DFT results

InP, He migration by the interstitial mechanism, zinc-blende, charge 0 by RPA+ on HSE06's orbitals → three-dimensional diffusion barrier 0.54 eV
SiC (P63mc), Mn migration by the interstitial mechanism, 4H, charge +1 by r2SCAN (remark: The lowest form's or the saddle's largest moves, in the smaller cell and then in HSE06, add up to over 0.8 Å, so HSE06's value is less sure; At the highest saddle the closed shell isn't the lowest electronic state; If the spin changes on the way, to 2 unpaired electrons, the barrier in r2SCAN in the smaller cell could be as low as 3.01 eV; If the spin changes on the way, to 4 unpaired electrons, the barrier in r2SCAN could be as low as 2.41 eV; If the spin changes on the way, to 4 unpaired electrons, the barrier in HSE06 could be as low as 2.28 eV) → migration barrier in the (0 0 1) plane 3.29 eV, three-dimensional diffusion barrier (upper limit) 4.28 eV